First-principles data

1. MoSi2-type FeAl2 (I4/mmm), interstitial H: r2SCAN meta-GGA binding energy of a single interstitial H atom -0.71 eV, partial atomic volume of a single added H atom 3.3 Å^3, M_tot(host cell + one H atom) − M_tot(host cell) 1 μB